Compound; Space group; Theory; Result
YPt₂Si; Cmcm, orthorhombic; r2SCAN; "principal component of the electric field gradient at the yttrium site -3.21 ×10²¹ V/m²; quadrupole asymmetry parameter for yttrium 0.22"
CsTiI₃; C2/c, monoclinic; r²SCAN+U+rVV10; "principal component of the electric field gradient at the cesium site 1.96 ×10²¹ V/m²; quadrupole asymmetry parameter for cesium 0.11; magnitude of the Cs quadrupole coupling constant 0.163 MHz; highest Cs NQR frequency 0.035 MHz; principal component of the electric field gradient at the titanium site 4.24 ×10²¹ V/m²; quadrupole asymmetry parameter for titanium 0.71"
Pr₂Ru₂O₇; Fd-3m, cubic; r2SCAN; "principal component of the electric field gradient at the ruthenium site -17.8 ×10²¹ V/m²; quadrupole asymmetry parameter for ruthenium 0.04; magnitude of the Ru quadrupole coupling constant 198 MHz; highest Ru NQR frequency 59.3 MHz"
Cs₃Pm₃PaS₈; R-3m, rhombohedral; r²SCAN+rVV10; "principal component of the electric field gradient at the cesium site -13.8 ×10²¹ V/m²; quadrupole asymmetry parameter for cesium 0.41; magnitude of the Cs quadrupole coupling constant 1.14 MHz; highest Cs NQR frequency 0.241 MHz"
TlSrPO₄; P2₁/m, monoclinic; r²SCAN+rVV10; "principal component of the electric field gradient at the phosphorus site -0.67 ×10²¹ V/m²; quadrupole asymmetry parameter for phosphorus 0.75"
SrNbF₇; P2₁/m, monoclinic; r2SCAN; "principal component of the electric field gradient at the strontium site 1.59 ×10²¹ V/m²; quadrupole asymmetry parameter for strontium 0.82; magnitude of the Sr quadrupole coupling constant 11.7 MHz; highest Sr NQR frequency 1.84 MHz; principal component of the electric field gradient at the niobium site -3.44 ×10²¹ V/m²; quadrupole asymmetry parameter for niobium 0.27"
TlInO₃; R-3, rhombohedral; r2SCAN; "principal component of the electric field gradient at the oxygen site -5.18 ×10²¹ V/m²; quadrupole asymmetry parameter for oxygen 0.79; magnitude of the O quadrupole coupling constant 3.21 MHz; highest O NQR frequency 0.878 MHz"
Sc₈Ni₂In; C2/m, monoclinic; r2SCAN; "principal component of the electric field gradient at the nickel site 5.37 ×10²¹ V/m²; quadrupole asymmetry parameter for nickel 0.31; magnitude of the Ni quadrupole coupling constant 21.1 MHz; highest Ni NQR frequency 10.7 MHz; principal component of the electric field gradient at the indium site 15.0 ×10²¹ V/m²; quadrupole asymmetry parameter for indium 0.62"
PbGe(PO₄)₂; C2/c, monoclinic; r2SCAN; "principal component of the electric field gradient at the phosphorus site -2.45 ×10²¹ V/m²; quadrupole asymmetry parameter for phosphorus 0.14"
LaRhP; P213; r2SCAN; "principal component of the electric field gradient at the phosphorus site -0.53 ×10²¹ V/m²; quadrupole asymmetry parameter for phosphorus 0.00"
FrAg₃S₂; P-3m1, trigonal; r²SCAN+rVV10; "principal component of the electric field gradient at the francium site 17.0 ×10²¹ V/m²; quadrupole asymmetry parameter for francium 0.00; principal component of the electric field gradient at the silver site -20.3 ×10²¹ V/m²; quadrupole asymmetry parameter for silver 0.08; principal component of the electric field gradient at the sulfur site 4.09 ×10²¹ V/m²; quadrupole asymmetry parameter for sulfur 0.00"
Sc₂HfRu₃Ge₃; Amm2, orthorhombic; r2SCAN; "principal component of the electric field gradient at the scandium site -1.17 ×10²¹ V/m²; quadrupole asymmetry parameter for scandium 0.53; magnitude of the Sc quadrupole coupling constant 6.22 MHz; highest Sc NQR frequency 1.29 MHz; principal component of the electric field gradient at the hafnium site -6.61 ×10²¹ V/m²; quadrupole asymmetry parameter for hafnium 0.37"
SrCu₉Ge₄; I4/mcm, tetragonal; r2SCAN; "principal component of the electric field gradient at the strontium site -1.12 ×10²¹ V/m²; quadrupole asymmetry parameter for strontium 0.00; magnitude of the Sr quadrupole coupling constant 8.24 MHz; highest Sr NQR frequency 1.37 MHz; principal component of the electric field gradient at the germanium site 6.07 ×10²¹ V/m²; quadrupole asymmetry parameter for germanium 0.79"
Yb₄Rh₇Sb₆; Im-3m, cubic; r2SCAN; "principal component of the electric field gradient at the antimony site 7.84 ×10²¹ V/m²; quadrupole asymmetry parameter for antimony 0.00; magnitude of the Sb quadrupole coupling constant 103 MHz; highest Sb NQR frequency 30.9 MHz"
IrSeCl; P3m1, trigonal; r²SCAN+rVV10; "principal component of the electric field gradient at the selenium site -21.0 ×10²¹ V/m²; quadrupole asymmetry parameter for selenium 0.00; principal component of the electric field gradient at the chlorine site 0.63 ×10²¹ V/m²; quadrupole asymmetry parameter for chlorine 0.00; magnitude of the Cl quadrupole coupling constant 1.24 MHz; highest Cl NQR frequency 0.621 MHz"
Y₂FeIr₂; Immm, orthorhombic; r2SCAN; "principal component of the electric field gradient at the yttrium site -7.34 ×10²¹ V/m²; quadrupole asymmetry parameter for yttrium 0.49; principal component of the electric field gradient at the iron site -4.43 ×10²¹ V/m²; quadrupole asymmetry parameter for iron 0.42"
BaAl₄As₂O₁₂; I4/m, tetragonal; r2SCAN; "principal component of the electric field gradient at the barium site 16.1 ×10²¹ V/m²; quadrupole asymmetry parameter for barium 0.00; magnitude of the Ba quadrupole coupling constant 91.9 MHz; highest Ba NQR frequency 45.9 MHz; principal component of the electric field gradient at the aluminum site 0.53 ×10²¹ V/m²; quadrupole asymmetry parameter for aluminum 0.90"
Ca₂LuSe₃; P-3m1, trigonal; r2SCAN; "principal component of the electric field gradient at the calcium site -0.16 ×10²¹ V/m²; quadrupole asymmetry parameter for calcium 0.00; magnitude of the Ca quadrupole coupling constant 0.159 MHz; highest Ca NQR frequency 0.034 MHz; principal component of the electric field gradient at the lutetium site 0.07 ×10²¹ V/m²; quadrupole asymmetry parameter for lutetium 0.00"
Hg₃SnO₂F₆; P-3m1, trigonal; r²SCAN+rVV10; "principal component of the electric field gradient at the fluorine site 11.3 ×10²¹ V/m²; quadrupole asymmetry parameter for fluorine 0.24"
Ti₃NbSn₂; Cmmm, orthorhombic; r2SCAN; "principal component of the electric field gradient at the niobium site -3.39 ×10²¹ V/m²; quadrupole asymmetry parameter for niobium 0.95; magnitude of the Nb quadrupole coupling constant 26.2 MHz; highest Nb NQR frequency 4.03 MHz; principal component of the electric field gradient at the tin site 3.67 ×10²¹ V/m²; quadrupole asymmetry parameter for tin 0.08"
Be2SeS; P-4m2; r2SCAN; "principal component of the electric field gradient at the beryllium site -0.02 ×10²¹ V/m²; quadrupole asymmetry parameter for beryllium 0.34; magnitude of the Be quadrupole coupling constant 0.025 MHz; highest Be NQR frequency 0.013 MHz; principal component of the electric field gradient at the selenium site 2.65 ×10²¹ V/m²; quadrupole asymmetry parameter for selenium 0.00"
Na₃Cd₂PtO₆; C2/m, monoclinic; r2SCAN; "principal component of the electric field gradient at the cadmium site 6.70 ×10²¹ V/m²; quadrupole asymmetry parameter for cadmium 0.26"
Au₄ZnIn₂Sn₃; P3m1, trigonal; r2SCAN; "principal component of the electric field gradient at the zinc site -1.38 ×10²¹ V/m²; quadrupole asymmetry parameter for zinc 0.00; magnitude of the Zn quadrupole coupling constant 4.08 MHz; highest Zn NQR frequency 1.22 MHz"
Y2MgZn16; R3m; r2SCAN; "principal component of the electric field gradient at the magnesium site -0.57 ×10²¹ V/m²; quadrupole asymmetry parameter for magnesium 0.00; magnitude of the Mg quadrupole coupling constant 2.73 MHz; highest Mg NQR frequency 0.819 MHz"